Computed values

B2 CoGa [Pm-3m] was studied in r²SCAN, where its conventional cell volume (Z = 1) equals 23.28 Å³.

orthorhombic phosphorus oxynitride [Ima2] was studied in GGA-PBEsol, where its conventional cell volume equals 161.8 Å³, its number of atoms in the cell equals 12 and its volume per atom equals 13.48 Å³.

Within PBE+U, cubic Eu2HfZrO6 (europium hafnium zirconium oxide) [Fm-3m] is found to have a conventional cell volume (40 atoms) of 574.0 Å³.

Within r²SCAN, hexagonal BaAu2 intermetallic [P6/mmm] is found to have a conventional cell volume of 85.14 Å³ and a number of atoms in the cell of 3.

tetragonal Hf2Zr2C (hafnium zirconium carbide) [P4/mmm] was studied in SCAN, where its conventional cell volume (5 atoms) equals 94.98 Å³.

tetragonal magnesium fluoride was studied in PET-MAD-S 1.6 (machine-learned potential), where its conventional cell volume (Z = 2) equals 64.80 Å³.

rhombohedral CdZn2In2O6 (cadmium zinc indium oxide) [R3m] was studied in GGA-PBEsol, where its conventional cell volume (hexagonal axes, Z = 3) equals 444.8 Å³.

infinite-layer barium cuprate was studied in SevenNet-0 (machine-learned potential), where its conventional cell volume equals 62.51 Å³ and its number of formula units Z equals 1.

rhombohedral Zr2AlN (zirconium aluminum nitride) [R3m] was studied in r²SCAN, where its conventional cell volume (hexagonal axes, Z = 3) equals 197.1 Å³ and its volume per atom equals 16.43 Å³.

trigonal Li2Mg5Ge3 (lithium magnesium germanide) [P3m1] was studied in r²SCAN, where its conventional cell volume equals 194.9 Å³ and its number of atoms in the cell equals 10.

monoclinic silver nickelate [C2/c] was studied in CHGNet 0.3.0 (machine-learned potential), where its conventional cell volume (16 atoms) equals 192.8 Å³.

Within GGA-PBEsol, tetragonal HfVGe (hafnium vanadium germanide) [I4/mmm] is found to have a conventional cell volume of 193.1 Å³, a number of formula units Z of 4 and a volume per atom of 16.09 Å³.

Within r²SCAN, monoclinic LaPd3Ge2 (lanthanum palladium germanide) [C2/m] is found to have a conventional cell volume of 667.1 Å³ and a number of formula units Z of 6.

tetragonal Ag2ZnGa intermetallic [I-4m2] was studied in SOGGA11, where its conventional cell volume (Z = 2) equals 140.0 Å³ and its volume per atom equals 17.49 Å³.

Co [Fm-3m] was studied in r²SCAN, where its conventional cell volume (4 atoms) equals 43.26 Å³ and its volume per atom equals 10.81 Å³.

Within PET-MAD-S 1.6 (machine-learned potential), orthorhombic AgHg2InSe4 (silver mercury indium selenide) [Ama2] is found to have a conventional cell volume (32 atoms) of 922.5 Å³.

trigonal CuCdZn2O4 (copper cadmium zinc oxide) [P3m1] was studied in r²SCAN, where its conventional cell volume (8 atoms) equals 102.3 Å³ and its volume per atom equals 12.78 Å³.

monoclinic CdZnCl4 (cadmium zinc chloride) [P2/c] was studied in r2SCAN+rVV10, where its conventional cell volume equals 274.3 Å³, its number of formula units Z equals 2 and its volume per atom equals 22.86 Å³.

cubic Na8TiAs4 (sodium titanium arsenide) [Fd-3m] was studied in r²SCAN, where its conventional cell volume equals 2581 Å³ and its number of formula units Z equals 8.

Within r²SCAN, rhombohedral Rb2CdSe2O6 [R-3m] is found to have a conventional cell volume (hexagonal axes) of 568.5 Å³ and a number of atoms in the cell of 33.

tetragonal AgAl2AsSe2 [I-4m2] was studied in vdW-DF-C09, where its conventional cell volume equals 291.7 Å³, its number of atoms in the cell equals 12 and its volume per atom equals 24.31 Å³.

Within rMS-RPBEl, trigonal Sr2ZnO3 (strontium zinc oxide) [P-3m1] is found to have a conventional cell volume of 89.83 Å³ and a number of atoms in the cell of 6.

Within PET-OMat-S (machine-learned potential), H2CoSeO5 [C2/c] is found to have a conventional cell volume of 404.0 Å³ and a number of atoms in the cell of 36.

Within GGA-PBEsol, sulvanite Cu3NbSe4 [P-43m] is found to have a conventional cell volume (Z = 1) of 178.4 Å³ and a volume per atom of 22.31 Å³.